Task: estimate the PET-OMat-S (machine-learned potential) result for TaNb$_{5}$Co$_{4}$Ni$_{2}$ (No. 44).
Answer: volume per atom 14.4 Å³ per atom

Task: estimate the r2SCAN result for ZrWMoO8 (P3m1) (remark: signs depend on the cell's orientation).
Answer: second-harmonic generation coefficient d33 0.65 pm/V, second-harmonic generation coefficient d22 -0.29 pm/V and second-harmonic generation coefficient d31 0.01 pm/V